DFT results

AsLa₄PTe₂ [Pmm2], (001) plane strained biaxially by -2%; optB86b-vdW; density of states within about 0.2 eV of the Fermi level: 0.365 states/eV per atom